Computed values

| Crystal | Symmetry | Case | Method | Result |
|---|---|---|---|---|
| ZnS | F-43m | O migration by the vacancy mechanism, zinc-blende, on S's site, paired with a vacancy of S, charge +2 | r2SCAN | E_m (3D) 1.88 eV; highest saddle-point energy for solute jumps 1.88 eV |
| TaC | Fm-3m | H migration by the interstitial mechanism, rock-salt | r2SCAN | E_m (3D) 0.46 eV |